formula & symmetry & case & theory & result \\
\hline
hexagonal LiCaBi & P-62m & - & r2SCAN+rVV10 & V$_{zz}$ at the Li nucleus -0.025 ×10²¹ V/m²; EFG asymmetry (Li) 0.47; modulus of the lithium nuclear quadrupole coupling e²Qq/h 0.024 MHz; position of the highest-frequency peak in the lithium NQR spectrum 0.012 MHz; V$_{zz}$ at the Ca nucleus 1.85 ×10²¹ V/m²; EFG asymmetry (Ca) 0.12 \\
FeCoRh2 & I-4m2 & - & DFT-r2SCAN & Drude plasma frequency 4.61 eV; √⟨v_F²⟩ 3.89 ×10⁵ m/s; ρ·λ 10.8 ×10⁻¹⁶ Ω m²; minimum plasma energy ħω_p 4.44 eV; ω$_{p}$,max 4.69 eV; electrical resistivity times electron mean free path (ρ·λ) for transport along the best axis 10.4 ×10⁻¹⁶ Ω m² \\
orthorhombic TaRh$_{2}$(001) surface & Pnma & 16.5 Å thick & r2SCAN+SOC & vacuum work function 4.24 eV \\
monoclinic silicon(IV) selenide (SiSe$_{2}$) & P2$_{1}$/c & F$_{Se}$ defect, Wyckoff 4e, x = 0.01, y = 0.05, z = 0.75 & DFT-HSE06 & (+1/0) charge transition level above the VBM 1.34 eV; (+1/0) charge transition level below the CBM 1.91 eV; (0/-1) charge transition level above the VBM 2.10 eV; (0/-1) charge transition level below the CBM 1.14 eV \\
monoclinic FrK$_{4}$H$_{5}$ & C2/m & - & DFT-HSE06 & theoretical energy gap 3.72 eV \\
tetragonal Hf$_{10}$NbAlSb$_{4}$ & I422 & - & DFT-r2SCAN & Drude plasma frequency 2.46 eV; √⟨v_F²⟩ 2.57 ×10⁵ m/s; ρ·λ 21.9 ×10⁻¹⁶ Ω m²; minimum plasma energy ħω_p 1.92 eV; ω$_{p}$,max 3.28 eV; electrical resistivity times electron mean free path (ρ·λ) for transport along the best axis 13.5 ×10⁻¹⁶ Ω m² \\
triclinic Mn$_{3}$Cr$_{2}$Ti(PO$_{4}$)$_{6}$ & P1 & - & r2SCAN+U & volume dependence of the magnetic moment, ∂ln m/∂ln V 0.21; bulk modulus 135 GPa \\
orthorhombic FeHfF$_{6}$ & Immm & - & r2SCAN+U & mean Fe spin magnetic moment including the spin polarization it induces 4 Bohr magnetons \\
monoclinic V$_{6}$C$_{5}$ & C2/m & - & DFT-r2SCAN & modulus of elasticity in shear 185 GPa; Young's modulus (Y) 444 GPa; Poisson's ratio 0.20; density 5.70 g/cm³; bulk modulus 248 GPa; A^U 0.04 \\
CsGeI3 & R3m & - & r2SCAN+rVV10 & V$_{zz}$ at the Cs nucleus 0.86 ×10²¹ V/m²; EFG asymmetry (Cs) 0.00; modulus of the cesium nuclear quadrupole coupling e²Qq/h 0.071 MHz; position of the highest-frequency peak in the cesium NQR spectrum 0.015 MHz; V$_{zz}$ at the Ge nucleus -1.47 ×10²¹ V/m²; EFG asymmetry (Ge) 0.00 \\
tetragonal La$_{10}$Ga$_{5}$Br$_{4}$ & I4/mcm & - & r2SCAN+rVV10 & 5d-projected local density of states at the Fermi level per eV per lanthanum atom 0.62; 4f-projected local density of states at the Fermi level per eV per lanthanum atom 0.063; 4s-projected local density of states at the Fermi level per eV per gallium atom 0.009; 4p-projected local density of states at the Fermi level per eV per gallium atom 0.18; 4p-projected local density of states at the Fermi level per eV per bromine atom 0.022 \\
γ-indium(II) selenide & R3m & I$_{Se}$ defect, 3a (0, 0, 0.28), allowed μ$_{i}$ giving the lowest defect ΔH$_{f}$ & r2SCAN+rVV10 with HSE06 band edges & formation energy with the Fermi level at midgap 0.70 eV \\
orthorhombic KSn$_{3}$As$_{3}$ & Pnma & - & r2SCAN+rVV10 & effective electron mass in the b direction 0.16 m0; a-axis electron effective mass 0.47 m0; electron m* (∥ c) 0.73 m0 \\
monoclinic C$_{2}$H$_{4}$Ba$_{2}$F$_{2}$O$_{6}$S$_{2}$ & P2$_{1}$/c & - & DFT-HSE06 & high-frequency dielectric constant 2.50; real part of the refractive index 1.58; n$_{max}$ − n$_{min}$ 0.034; optical reflectivity at photon energies below E$_{g}$ 0.051; electronic polarizability volume 18.4 Å³ per formula unit \\
monoclinic CsSbO$_{2}$(110) surface & C2/c & Cs-terminated, with O beneath, from the bulk band edges & DFT-HSE06 & surface EA 0.22 eV \\
monoclinic EuF$_{12}$Sb$_2$ & C2 & - & r2SCAN+rVV10 & Eu spin moment magnitude (with SOC) 6.64 Bohr magnetons; total m$_{s}$ (with SOC) 6.93 μB per formula unit \\